cubic BaF₂ / PBE+D3 / volume of the conventional unit cell: 239.0 Å³ / number of atoms in the cell: 12
WTiMoS6 in P3m1 / rVV10 / cell volume (9 atoms): 168.9 Å³
CsKFe₄O₇ in F4̄3m, no. 216 / r²SCAN / unit cell volume (Z = 4): 791.4 Å³ / volume per atom: 15.22 Å³
RbY₂SbS₅ in P2₁/m, no. 11 / r2SCAN+rVV10 / unit cell volume: 510.3 Å³ / number of atoms in the cell: 18
BC8 Si / GGA-PBEsol / conventional cell volume (16 atoms): 287.8 Å³
Ag₇Al in Fm3̄m, no. 225 / r²SCAN / volume of the unit cell (Z = 4): 543.4 Å³
Ge₄SSe₂Te in Cmmm, no. 65 / r²SCAN / volume of the unit cell: 361.3 Å³ / number of formula units Z: 2
CuPt-ordered Ga₂PAs / LDA / cell volume (hexagonal axes): 254.0 Å³ / number of formula units Z: 3 / volume per atom: 21.16 Å³